First-principles data

CdTiO3 (Pnma), gap: HSE06, wavelength: 589, thickness: 500 | r2SCAN with independent particles and HSE06's gap, at 589 nm | refractive index at 589 nm, if that lies below the direct gap: 2.47 | birefringence at 589 nm, if that lies below the direct gap: 0.022